DFT results

r²SCAN+rVV10 gives monoclinic RhGeTe4 (C2/m, #12) a unit cell volume of 306.5 Å³ and a number of formula units Z of 2. PET-OMAD-S (machine-learned potential) gives hexagonal MgMoN2 (P-6m2, #187) a unit cell volume of 158.3 Å³ and a number of atoms in the cell of 16.